Crystal & Symmetry & Method & Result \\
\hline
O5Te2Zn & Pbcn, No. 60 & DFT-PBEsol & unit cell volume 462.8 Å³; number of formula units Z 4 \\
Al6TiW & C2/m, No. 12 & DFT-PBEsol & unit cell volume (16 atoms) 241.3 Å³ \\
In4NAs2Sb & P-4m2 & DFT-PBEsol & unit cell volume 206.3 Å³; number of formula units Z 1 \\
C2HfSi & P6_3mc, No. 186 & DFT-PBE & unit cell volume (8 atoms) 106.3 Å³ \\
Hg4Mg2SSe5 & Cm, No. 8 & BEEF-vdW & unit cell volume 707.5 Å³; number of atoms in the cell 24 \\
RhIr2Ga3 & P4/mmm & DFT-r2SCAN & unit cell volume 82.44 Å³; number of atoms in the cell 6 \\
BiLa17O36Sc6 & P1, No. 1 & DFT-HSE06 & unit cell volume 982.2 Å³; number of formula units Z 1; volume per atom 16.37 Å³ \\
face-centered cubic iridium & - & GFN1-xTB (tight binding) & unit cell volume 61.06 Å³; number of atoms in the cell 4 \\
CaSnO3 & R-3 & r²SCAN+rVV10 & unit cell volume (hexagonal axes, 30 atoms) 398.9 Å³; volume per atom 13.30 Å³ \\
AgCuNiPtTi4 & Pmm2, No. 25 & DFT-r2SCAN & unit cell volume (Z = 1) 120.6 Å³ \\
SeTeZr & P3m1, No. 156 & r²SCAN+rVV10 & unit cell volume (3 atoms) 85.14 Å³; volume per atom 28.38 Å³ \\
AlB3As4 & R3m & MACE-MPA-0 (machine-learned potential) & unit cell volume (hexagonal axes, Z = 3) 379.4 Å³ \\
CO2 (carbon dioxide) & Pbcn, No. 60 & vdW-DF2 & unit cell volume (Z = 4) 176.9 Å³; volume per atom 14.75 Å³ \\
Ti4PtZn & P4/mmm & SevenNet-l3i5 (machine-learned potential) & unit cell volume (Z = 1) 97.88 Å³; volume per atom 16.31 Å³ \\
AgO3Se & P-1, No. 2 & r²SCAN+D3(BJ) & unit cell volume 159.4 Å³; number of formula units Z 2 \\
AlCrF8Na2 & Cmmm, No. 65 & r²SCAN+U & unit cell volume (Z = 2) 289.4 Å³ \\
Sb (antimony) & I4_1/amd, No. 141 & DFT-PBEsol & unit cell volume 112.8 Å³; number of atoms in the cell 4; volume per atom 28.20 Å³ \\
Li2PtGa & F-43m & SevenNet-l3i5 (machine-learned potential) & unit cell volume 223.4 Å³; number of atoms in the cell 16; volume per atom 13.96 Å³ \\
CaMnP2Rh & I-4m2, No. 119 & MACE-MPA-0 (machine-learned potential) & unit cell volume 156.3 Å³; number of atoms in the cell 10 \\
c-sodium tetraselenophosphate & - & DFT-r2SCAN & unit cell volume 388.3 Å³; number of formula units Z 2 \\
HfS2Se2Sn & Pm, No. 6 & DFT (LDA) & unit cell volume (Z = 1) 138.4 Å³ \\
ScCu2InO4 & C2/m & DFT (LDA) & unit cell volume (16 atoms) 204.8 Å³; volume per atom 12.80 Å³ \\
Ce2IrN3 & Immm, No. 71 & DFT-r2SCAN & unit cell volume 169.6 Å³; number of formula units Z 2 \\
F6RbRe & R-3m, No. 166 & DFT-PBEsol & unit cell volume (hexagonal axes) 400.4 Å³; number of formula units Z 3 \\